ordered MgSe0.5Te0.5 (P3m1) was studied in DFT-LDA, where its volume equals 28.6 Å³ per atom. Within r2SCAN meta-GGA, NbFe2Rh3 (P4/mmm) is found to have a volume of 13.6 Å³ per atom.